At the DFT (r2SCAN) level, AgPS [Pnma] shows a volume of the conventional unit cell of 249.5 Å³, a number of formula units Z of 4 and a volume per atom of 20.79 Å³.

According to r2SCAN+rVV10, Sr2PdGa [R3m] has a conventional cell volume (hexagonal axes, Z = 3) of 399.5 Å³ and a volume per atom of 33.29 Å³.

According to r2SCAN+D3(BJ), TiP2O6F2 [P-3m1] has a unit-cell volume of 139.0 Å³, a number of atoms in the cell of 11 and a volume per atom of 12.63 Å³.

At the hybrid DFT (HSE06) level, Ba17SrCr12S36 [C2] shows a volume of the unit cell of 3119 Å³ and a number of atoms in the cell of 132.

At the hybrid DFT (HSE06) level, chalcopyrite magnesium silicon phosphide shows a conventional cell volume of 331.6 Å³ and a number of formula units Z of 4.

At the DFT (r2SCAN) level, CuInSiS4 [I-4] shows a unit cell volume of 305.2 Å³ and a number of formula units Z of 2.

According to DFT (r2SCAN), L21 Mn2VAl (remark: doubtful) has a unit cell volume (16 atoms) of 222.9 Å³.

At the DFT (r2SCAN) level, CsTlHgS2 [P2/c] shows a cell volume of 359.9 Å³ and a number of atoms in the cell of 10.